{"formula": "PdAuSn₄", "sg": "P4/mmm", "xc": "DFT-PBEsol", "remark": "without LO-TO splitting", "ω_max(Γ) [cm^-1]": 154}
{"formula": "V3Rh7", "sg": "C2/m", "xc": "DFT-r2SCAN", "real dielectric function ε_1(633 nm)": -8.7, "imaginary part of the relative permittivity at 633 nm": 56}
{"formula": "NaMgCo₂F₈", "sg": "Cmmm", "xc": "r2SCAN+U shifted to the HSE06 gap", "refractive index along the a axis at 589 nm": 1.59, "refractive index at 589 nm for light polarized along b": 1.52, "n_c(589 nm)": 1.17}
{"formula": "CaBi₂TeO₈", "sg": "Cmmm", "xc": "DFT-r2SCAN", "colour parameter L*": 47, "CIELAB a*": 2, "b*": -9, "colour coordinate C* (CIELAB)": 9}
{"formula": "Y₂Cu₂Ge", "sg": "Cmmm", "xc": "SevenNet-0 (machine-learned potential)", "incompressibility [GPa]": 69}
{"formula": "Li3USn2Te6", "sg": "C2/m", "xc": "r2SCAN+rVV10", "mean Bader charge on lithium atoms [e]": 0.90, "mean Bader charge on uranium atoms [e]": 1.75, "mean Bader charge on tin atoms [e]": 0.77, "mean Bader charge on tellurium atoms [e]": -1.00}
{"formula": "CsRb₂Bi₂Cl₉", "sg": "P-3m1", "xc": "r2SCAN+rVV10 shifted to the HSE06 gap", "real part of the refractive index at 589 nm with the electric field perpendicular to c": 1.97, "n_c(589 nm)": 1.98}
{"formula": "Al₂Ti₅N₃", "sg": "R-3m", "xc": "DFT-r2SCAN", "computed VBM–CBM gap [eV]": 0.0}
{"formula": "HfTiAl", "sg": "P6₃/mmc", "xc": "DFT-r2SCAN", "mean atomic volume [Å3/atom]": 18}
{"formula": "stannite-type copper zinc tin selenide", "case": "Rh replacing Cu, 25% Rh substitution", "xc": "PBEsol+SOC", "remark": "doubtful", "total spin magnetic moment of the cell [Bohr magnetons]": 0.241, "largest atomic spin magnetic moment [Bohr magnetons]": 0.134, "largest magnitude of the atomic orbital moment μ_L [Bohr magnetons]": 0.021}
{"formula": "In₀.₁₂₅Al₀.₈₇₅P/GaP heterostructure on a (001) Al₀.₈₁₂₅Ga₀.₁₈₇₅P substrate", "xc": "HSE06+SOC", "CBM of GaP relative to In₀.₁₂₅Al₀.₈₇₅P [eV]": 0.479, "VBM of In₀.₁₂₅Al₀.₈₇₅P relative to GaP [eV]": -0.448, "computed band gap of In₀.₁₂₅Al₀.₈₇₅P [eV]": 2.132, "computed band gap of GaP [eV]": 2.163}
{"formula": "MgMo₄Rh₅", "sg": "P4/mmm", "xc": "DFT-r2SCAN", "interband part of Im ε(ω) at a photon energy of 0.5 eV": 52, "interband part of Im ε(ω) at a photon energy of 0.75 eV": 40, "interband part of Im ε(ω) at a photon energy of 1 eV": 49, "interband part of Im ε(ω) at a photon energy of 1.25 eV": 50, "interband part of Im ε(ω) at a photon energy of 1.5 eV": 46, "interband part of Im ε(ω) at a photon energy of 2 eV": 41}
{"formula": "Sr₂MnAlTe₅", "sg": "Cmc2₁", "xc": "r2SCAN+rVV10", "shear modulus μ [GPa]": 13.4, "E-modulus [GPa]": 34.3, "Poisson's ratio": 0.28, "density ρ [g/cm3]": 5.18, "bulk modulus of elasticity [GPa]": 23.6, "universal anisotropy index (5G_V/G_R + K_V/K_R − 6)": 1.4}
{"formula": "NaMgZnF₆", "sg": "P4₂nm", "xc": "DFT-r2SCAN", "magnitude of e²qQ/h at the Mg site [MHz]": 2.51, "highest-frequency Mg NQR line [MHz]": 0.752, "zinc electric field gradient (V_zz) [×10²¹ V/m²]": -4.39, "Zn quadrupolar asymmetry parameter η_Q": 0.53, "magnitude of e²qQ/h at the Zn site [MHz]": 12.9, "highest-frequency Zn NQR line [MHz]": 3.70}
{"formula": "Ba₂SrCaS₄", "sg": "P2/m", "xc": "r2SCAN+rVV10", "stiffness coefficient c46 [GPa]": 11.6}
{"formula": "CsGaSnS₄", "sg": "P2₁/m", "xc": "r2SCAN+rVV10", "conduction-band effective mass along b [mₑ]": 0.88, "conduction-band effective mass along a [mₑ]": 1.2, "conduction-band effective mass normal to the (001) plane [mₑ]": 2.5}